Calculated properties

[r²SCAN+rVV10 with HSE06 band edges] ZnSnF6(01-12) [R-3] on top of ScAlN2(010) [Pmc2_1] [wurtzite (10-10)]: VBO (film − the substrate) = -5.49 eV, CBO (film − the substrate) = -3.38 eV
[r²SCAN+rVV10 with HSE06 band edges] CaMg2N2(0001) [P-3m1] on top of InAs(110) [F-43m]: VBO (film − the substrate) = -4.78e-05 eV, CBO (film − the substrate) = 3.02 eV
[r²SCAN+rVV10 with HSE06 band edges] Ba2NF(0001) [R-3m] on top of PbF2(111) [Fm-3m]: VBO (film − the substrate) = 4.00 eV, CBO (film − the substrate) = 0.415 eV
[r²SCAN+rVV10 with HSE06 band edges] RbBr(110) [Fm-3m] on top of Si(100) [Fd-3m], fit 4: VBO (film − the substrate) = -3.02 eV, CBO (film − the substrate) = 1.23 eV
[r²SCAN+rVV10 with HSE06 band edges] BaO2(001) [I4/mmm] on top of Ca2Ga2O5(110) [Ima2]: VBO (film − the substrate) = -0.19 eV, CBO (film − the substrate) = -0.34 eV
[r²SCAN+rVV10 with HSE06 band edges] Ca3SnO(110) [Pm-3m] on top of Rb2O(110) [Fm-3m]: VBO (film − the substrate) = 3.21 eV, CBO (film − the substrate) = 0.708 eV
[r²SCAN+rVV10] AgInS2(101) [I-42d] on top of CuGaSe2(101) [I-42d], fit 2 (remark: not checked against measurements): VBO (film − the substrate) = -0.75 eV, CBO (film − the substrate) = -0.53 eV
[r²SCAN+rVV10 with HSE06 band edges] SrCuAs(10-12) [P6_3/mmc] on top of InP(110) [F-43m]: VBO (film − the substrate) = 1.15 eV, CBO (film − the substrate) = 0.294 eV
[r²SCAN+rVV10 with HSE06 band edges] InI(010) [Cmcm] on top of Ca4Sb2O(001) [I4/mmm]: VBO (film − the substrate) = -0.47 eV, CBO (film − the substrate) = -0.42 eV
[r²SCAN+rVV10 with HSE06 band edges] MoSe2(0001) [P6_3/mmc] on top of La2Pd2O5(100) [P4_2/m]: VBO (film − the substrate) = 0.429 eV, CBO (film − the substrate) = -1.03 eV
[r²SCAN+rVV10 with HSE06 band edges] AlF3(01-12) [R-3c] on top of HoN(100) [Fm-3m] (remark: 4f levels left out): VBO (film − the substrate) = -9.50 eV, CBO (film − the substrate) = 0.42 eV
[HSE06] ZnGeAs2(110) [I-42d] on top of GaP(110) [F-43m] (remark: not checked against measurements): VBO (film − the substrate) = 0.57 eV, CBO (film − the substrate) = -0.60 eV
[r²SCAN+rVV10 with HSE06 band edges] P63mc CdSe(10-10) on P21/c La2Si2O7(100): VBO (film − the substrate) = 2.27 eV, CBO (film − the substrate) = -3.22 eV
[r²SCAN+rVV10 with HSE06 band edges] Fm-3m RbF(100) on Fddd Sc2Se3(001): VBO (film − the substrate) = -4.55 eV, CBO (film − the substrate) = 1.95 eV
[r²SCAN+rVV10 with HSE06 band edges] SnSe(010) [Cmcm] on top of InP(100) [F-43m]: VBO (film − the substrate) = 0.463 eV, CBO (film − the substrate) = -0.429 eV
[r²SCAN+rVV10 with HSE06 band edges] Rb2HgO2(001) [I4/mmm] on top of BAs(110) [F-43m]: VBO (film − the substrate) = 0.02 eV, CBO (film − the substrate) = 1.66 eV
[r²SCAN+rVV10 with HSE06 band edges] CaWO4(001) [I4_1/a] on top of KF(100) [Fm-3m]: VBO (film − the substrate) = 1.13 eV, CBO (film − the substrate) = -1.69 eV
[r²SCAN+rVV10 with HSE06 band edges] R-3m NaHF2(01-12) on C2/c BiVO4(010): VBO (film − the substrate) = -3.06 eV, CBO (film − the substrate) = 3.21 eV
[r²SCAN+rVV10 with HSE06 band edges] Sr3BiN(110) [Pm-3m] on top of BaSnO3(110) [Pm-3m]: VBO (film − the substrate) = 3.31 eV, CBO (film − the substrate) = 1.45 eV
[r²SCAN+rVV10 with HSE06 band edges] GaP(110) [F-43m] on top of ThO2(110) [Fm-3m]: VBO (film − the substrate) = 2.91 eV, CBO (film − the substrate) = -0.91 eV
[r²SCAN+rVV10 with HSE06 band edges] F-43m AlAs(111)B on R-3m Bi2Se3(0001), fit 2: VBO (film − the substrate) = -0.618 eV, CBO (film − the substrate) = 1.14 eV
[r²SCAN+rVV10 with HSE06 band edges] SnF3(100) [Fm-3m] on top of SmSF(001) [P4/nmm] (remark: 4f levels left out): VBO (film − the substrate) = -0.835 eV, CBO (film − the substrate) = 1.10 eV
[r²SCAN+rVV10 with HSE06 band edges] Pnna SnWO4(100) on Pnma Mg2SiO4(100): VBO (film − the substrate) = 1.45 eV, CBO (film − the substrate) = -3.56 eV
[r²SCAN+rVV10 with HSE06 band edges] PbBrF(001) [P4/nmm] on top of InP(100) [F-43m]: VBO (film − the substrate) = -2.50 eV, CBO (film − the substrate) = -0.624 eV
[r²SCAN+rVV10 with HSE06 band edges] Th3N4(0001) [R-3m] on top of TlF3(101) [Pnma]: VBO (film − the substrate) = 3.90 eV, CBO (film − the substrate) = 2.90 eV
[r²SCAN+rVV10 with dielectric-dependent hybrid r²SCAN band edges] AlAs(110) [F-43m] on top of Ge(110) [Fd-3m], fit 2 (remark: this method missed its lab check): VBO (film − the substrate) = -1.30 eV, CBO (film − the substrate) = 0.33 eV; vs observed: the interface of Ge with AlAs: valence band offset = 0.93 eV (Ge's edge is the higher, 300 K), conduction band offset = 0.67 eV (AlAs's edge is the higher, average over several interfaces, amorphous or crystalline Ge, photoemission)
[r²SCAN+rVV10 with HSE06 band edges] Sc2S3(001) [Fddd] on top of GeS(001) [Pnma]: VBO (film − the substrate) = -0.82 eV, CBO (film − the substrate) = -0.58 eV
[r²SCAN+rVV10 with HSE06 band edges] Pmn21 Cu2ZnSiS4(010) on I4/mcm BaTe2(100): VBO (film − the substrate) = -1.35 eV, CBO (film − the substrate) = 0.274 eV
[r²SCAN+rVV10 with HSE06 band edges] Mg2SiO4(100) [Pnma] on top of MgF2(100) [P4_2/mnm]: VBO (film − the substrate) = 2.33 eV, CBO (film − the substrate) = -0.522 eV
[r²SCAN+rVV10 with HSE06 band edges] CuInSe2(101) [I-42d] on top of AlO2H(100) [Pnma]: VBO (film − the substrate) = 2.71 eV, CBO (film − the substrate) = -4.40 eV
[r²SCAN+rVV10 with HSE06 band edges] Pm-3m LaAlO3(100) on P4/nmm SnO(001): VBO (film − the substrate) = -3.23 eV, CBO (film − the substrate) = 1.40 eV
[r²SCAN+rVV10 with HSE06 band edges] PbTe(110) [Fm-3m] on top of Y2SiO5(20-1) [C2/c], fit 3: VBO (film − the substrate) = 3.62 eV, CBO (film − the substrate) = -2.56 eV